DFT results

Compound; Symmetry; Method; Remark; Result
MgHg2Zn3S6; P3m1; PBEsol; -; conventional cell volume (12 atoms) 260.4 Å³
PbMn2S6; P-31m; SevenNet-l3i5 (machine-learned potential); "not the ground state; doubtful: it relaxed to a cell whose proportions differ from the given one's by over 8%"; "conventional cell volume (9 atoms) 194.0 Å³; volume per atom 21.56 Å³"
Rb2NiSi2O6; C2221; PBE+U; -; "conventional cell volume (Z = 4) 695.6 Å³; volume per atom 15.81 Å³"
GeZr4S3Se7; P3m1; r2SCAN+rVV10; -; "conventional cell volume (Z = 1) 363.4 Å³; volume per atom 24.23 Å³"
MgYCu2; P63/mmc; PET-OMAD-S (machine-learned potential); -; conventional cell volume (Z = 2) 144.0 Å³
Sr3CaS3O; P4/mmm; rSCAN; -; "conventional cell volume 195.5 Å³; number of atoms in the cell 8; volume per atom 24.44 Å³"
C13H11N3O2; Cc; r2SCAN+rVV10; -; "conventional cell volume 1090 Å³; number of atoms in the cell 116"
La2IrAs2; P63/mmc; r2SCAN+rVV10; -; conventional cell volume (Z = 2) 248.8 Å³
Nb2Ru2CN; Imma; PBEsol; -; "conventional cell volume 285.6 Å³; number of atoms in the cell 24"
HfAgCu; I4mm; PBEsol; -; "conventional cell volume (Z = 2) 97.78 Å³; volume per atom 16.30 Å³"
SrPuCl4; C2/c; r2SCAN+rVV10; -; "conventional cell volume (24 atoms) 638.9 Å³; volume per atom 26.62 Å³"
InB3N2P2; P3m1; PET-OMat-S (machine-learned potential); -; "conventional cell volume 90.83 Å³; number of formula units Z 1"